Calculated properties

Task: estimate the r²SCAN result for Pd8Zn2As [Immm].
Answer: As NQCC (absolute value) 77.8 MHz and highest As NQR frequency 40.3 MHz

Task: estimate the r²SCAN result for Sc3NpS6 [P2_1/m].
Answer: saturation magnetisation μ_0M_s 0.23 T

Task: estimate the M11 result for InBiO4 [P2/c] (under biaxial strain of +1.5% in the (001) plane) (remark: doubtful).
Answer: calculated minimum direct band gap 6.284 eV

Q: What does GGA-PBEsol give for AuPd4 [R-3m]?
A: The formation energy per atom is 0.0 eV atom⁻¹.

Task: estimate the r²SCAN result for Ag2VI3O11 [Pbca].
Answer: formation energy per atom -0.7 eV atom⁻¹

Q: What does r²SCAN give for BaRh2P4 [I4/mmm]?
A: The intensity reflection coefficient at 450 nm is 34 %, the intensity reflection coefficient at 550 nm is 42 %, the intensity reflection coefficient at 633 nm is 45 % and the intensity reflection coefficient at 650 nm is 45 %.

Q: What does r²SCAN give for Ca3AuAl3Sn2 [P-62m]?
A: The intensity reflection coefficient at 450 nm is 56 %, the intensity reflection coefficient at 550 nm is 59 %, the intensity reflection coefficient at 633 nm is 59 % and the intensity reflection coefficient at 650 nm is 57 %.

Task: estimate the HSE06+D3 result for CS14 [R-3m] (at 1 GPa) (remark: doubtful).
Answer: electron band mass 0.57 m₀

Task: estimate the r2SCAN+rVV10 result for C22H18Cl2N2Pd [P-1].
Answer: C44 5.2 GPa, C55 1.7 GPa, C66 4.6 GPa, C14 0.1 GPa, C15 -0.8 GPa and C16 -1.1 GPa

Q: What does r2SCAN+rVV10 and r2SCAN give for MgCdTeSe [Cc]?
A: The C44 is 21.0 GPa, the C55 is 21.2 GPa, the C66 is 8.2 GPa, the C15 is -0.4 GPa, the C25 is -0.2 GPa and the C35 is -0.5 GPa.

Task: estimate the r²SCAN result for PaPuV2O8 [P1].
Answer: calculated Eg (insulating spin channel) 3.49 eV

Task: estimate the r²SCAN result for 2H-LiNbS2 (calculated at 600 K).
Answer: median phonon group velocity (heat-carrying modes, minimum-κ direction) 1.7 km s⁻¹ and τ_median of heat carriers along the axis of smallest κ 3.9 ps

Q: What does r²SCAN give for UFeS3 [Cmcm] (uniaxial strain ∥ [001]: +2.4%, transverse dimensions constant) (remark: doubtful: it relaxed to a cell whose proportions differ from the given one's by over 8%)?
A: The calculated E_gap is 0.0 eV.

Task: estimate the r²SCAN result for Sc5Si2Te [I4/mcm].
Answer: calculated energy gap including spin-orbit interaction 0.00 eV

Q: What does r²SCAN give for NaPtIrO6 [P-31c]?
A: The average iridium spin moment with its induced spin polarisation included is 1.96 μB.

Q: What does r2SCAN shifted to the HSE06 gap give for Na3PaF7 [Cm]?
A: The static refractive index n(0) is 1.43, the ion-clamped dielectric constant is 2.04, the refractive index n (λ = 589 nm) is 1.44, the long-wavelength Δn is 0.010, the birefringence at a wavelength of 589 nm is 0.010 and the Vd is 49.

Task: estimate the r²SCAN result for ScNiAu2 [I-4m2].
Answer: product of resistivity and electron mean free path along the least favourable axis 18.2 ×10⁻¹⁶ Ω m²

Q: What does r2SCAN with HSE06 band edges give for a Va(V) center in tetragonal scheelite bismuth orthovanadate?
A: The zero-phonon line energy E_ZPL for capture of a hole by the defect with charge -2 is 1.77 eV.

Task: estimate the dielectric-dependent PBE0 result for a-La0.6Hf0.4O1.7 deposited on GaN (remark: a learned potential made the glass).
Answer: calculated Eg (insulator) 5.67 eV

Q: What does r2SCAN+U give for Ba2Sr6MnTi7O22 [Cmm2]?
A: The electric field gradient Vzz at Ba is 8.14 ×10²¹ V/m², the asymmetry parameter η of the Ba EFG tensor is 0.00, the Ba NQCC (absolute value) is 46.4 MHz, the highest Ba NQR frequency is 23.2 MHz, the electric field gradient Vzz at Mn is 14.9 ×10²¹ V/m² and the asymmetry parameter η of the Mn EFG tensor is 0.05.

Task: estimate the r2SCAN+U result for Ruddlesden–Popper SrTb2Fe2O7.
Answer: C11 255 GPa, C12 113 GPa, C13 125 GPa, C33 251 GPa, C44 89.4 GPa and C66 78.3 GPa

Q: What does r²SCAN give for ZrNbP [Pnma]?
A: The mean Bader basin volume V_Bader of Zr is 14.8 Å³, the mean Bader basin volume V_Bader of Nb is 16.7 Å³ and the mean Bader basin volume V_Bader of P is 19.8 Å³.

Q: What does r²SCAN give for a Vac(P)^{0} center in ordered In0.75Ga0.25P [P-43m] (phosphorus-rich environment)?
A: The defect formation energy is 3.0 eV.

Task: estimate the r²SCAN result for LaZr2Sn [Cmcm].
Answer: C11 96.2 GPa, C12 44.9 GPa, C13 56.1 GPa, C22 122 GPa, C23 43.7 GPa and C33 93.7 GPa